First-principles data

## PdSnTe in Pca2_1, no. 29
r2SCAN results
states at the Fermi level: 0.17 per eV per atom

## PbCuGe2O6 in P2_1/c, no. 14
r²SCAN+U results
bulk modulus: 109 GPa

## LaAu2B2C in I4/mmm, no. 139
MACE-MPA-0 (machine-learned potential) results
lowest optical phonon at the zone centre (negative if imaginary): -30.06 cm⁻¹

## Y2In2GaN5 in R-3m, no. 166
HISS results
elastic Debye temperature: 453.5 K

## CoNi2Ir in Pmm2, no. 25
r2SCAN results
width of hyperbolic range: 0.00 eV
mean interband ε2 from 800 to 2500 nm: 53

## Ga3TeSe2 in Cm, no. 8, +1% (001) biaxial strain
PET-OMAD-S+D3(BJ) (machine-learned potential) results
energy relative to the unstrained cell: 1.113 meV/atom
mean in-plane stress, positive in tension: 0.702 GPa

## Sr9Sn3N2 in P-3m1, no. 164
r2SCAN results
magnetic moment: 0.06 μB/atom

## Cs5HBr3F in Cm
PBEsol results
mean electronic relative permittivity: 2.735
long-wavelength refractive index (mean over directions): 1.654

## LaTi2Ir2 (101) surface in I4/mmm, no. 139, top layer a half layer of La, then Ti
r2SCAN results
surface energy: 1.78 J/m2

## SiSn in P63mc
r2SCAN results
calculated smallest direct gap: 0.666 eV

## ferric phosphite in P6_3/m, no. 176, pair of H_O and O_H antisite defects, charge: 0
r²SCAN+U results
energy to exchange two nearby atoms: 1.41 eV

## BaAlSi4O3N5 in Cmc2_1, no. 36
r2SCAN results
electronic permittivity: 3.46
ionic permittivity: 9.79
refractive index: 1.86
birefringence: 0.087
reflectance below the gap: 0.090
electronic polarisability: 19.4 Å³ per formula unit

## RbCrF6 in R-3, no. 148
HSE03 results
remark: doubtful
largest spin moment on one atom: 0.900 μB

## La2ScN3 in C2/m
r2SCAN results
volume: 16.3 Å³/atom

## LaZrAu2Ga2 in P-6m2, no. 187
r2SCAN results
calculated band gap: 0.00 eV

## TlZnBe3F9 in P-6c2
r2SCAN results
electrons per atom (filled shells, Tl 6s): 1.9
band centre from the valence band top (filled shells, Tl 6s): -1.17 eV
electrons per atom (filled shells, Tl 6p): 0.3
band centre from the valence band top (filled shells, Tl 6p): -2.99 eV
electrons per atom (filled shells, Zn 3d): 10
band centre from the valence band top (filled shells, Zn 3d): -2.73 eV

## ZnAlPO in P1, no. 1, treated as non-magnetic
r²SCAN+rVV10 results
density: 3.67 g/cm³
cohesive energy: 4.45 eV/atom

## Al6C3N2 in R-3m, no. 166
r2SCAN results
rms displacement along one axis at 298 K (Al): 0.061 Å
rms displacement along one axis at 298 K (C): 0.061 Å
rms displacement along one axis at 298 K (N): 0.063 Å

## MnCu4In in F-43m, no. 216
HSE06 results
formation energy: -0.09 eV/atom

## ScVSi in P4/nmm
r2SCAN results
absorption of a small sphere in water (400 to 700 nm): 15 μm²/μm³
absorption of a small sphere in water (700 to 1350 nm): 4.6 μm²/μm³

## Mo4Mn2Zn3C3 in C2/c
r2SCAN results
states at the Fermi level per eV per atom of its element (Mo 4d): 0.96
states at the Fermi level per eV per atom of its element (Mn 3d): 0.56
states at the Fermi level per eV per atom of its element (Zn 3d): 0.020
states at the Fermi level per eV per atom of its element (C 2p): 0.096

## β-SrCN2 in R-3m, interstitial Sr, in the growth that favours it most
r²SCAN with HSE06 band edges results
remark: further charges may be stable
formation energy with Fermi level in mid gap: 1.15 eV

## GdPd2Ag in P4/mmm, no. 123
r2SCAN results
density: 10.91 g/cm³
energy above competing phases: 33 meV/atom
cohesive energy: 4.41 eV/atom
states at Fermi level: 0.34 per eV per atom

## Fe3Ni in P2/m
PBEsol+SOC results
magnetic moment: 2.05 μB/atom

## MgSc2SnO6 in R3, no. 146
r2SCAN results
rms displacement at 298 K (Mg, c): 0.077 Å
rms displacement at 298 K (Mg, perpendicular to c): 0.071 Å
rms displacement at 298 K (Sc, c): 0.067 Å
rms displacement at 298 K (Sc, perpendicular to c): 0.063 Å
rms displacement at 298 K (Sn, c): 0.059 Å
rms displacement at 298 K (Sn, perpendicular to c): 0.056 Å

## Rb2HfO3 in Cmcm, no. 63
r²SCAN shifted to the HSE06 gap results
refractive index at long wavelengths: 1.75
electronic permittivity: 3.05
refractive index at 589 nm: 1.77
birefringence at long wavelengths: 0.044
birefringence at 589 nm: 0.046
Abbe number: 45

## BaMnH2Cl8 in C2/m
r²SCAN+U+rVV10 results
formation energy: -1.29 eV/atom

## C12H6N4O2S in P-1
r²SCAN+rVV10 results
distance to the next valence band: 0.00 eV

## Bi4SnS7 in P-3m1, no. 164
HSE06 results
calculated band gap: 1.07 eV

## NaTlFe2Br8 in C2/m, no. 12
HSE06 results
calculated band gap: 2.80 eV

## SrFe3O(PO4)3 in P2_1/m, no. 11, evaluated at temperature T = 300 K
r²SCAN+U results
median speed (heat carriers along the best direction): 2.2 km/s
median lifetime (heat carriers along the best direction): 5.9 ps

## SnGe (10-11) surface in P6_3/mmc, no. 194, d_slab = 10.9 Å, hydrogen termination
PBEsol results
surface electron affinity: 3.95 eV